Simulation summary

crystal	space group	theory	average Co Bader charge [e]	average Cr Bader charge [e]	average O Bader charge [e]
Co₃CrO₈	#9	r2SCAN+U	1.68	2.09	-0.89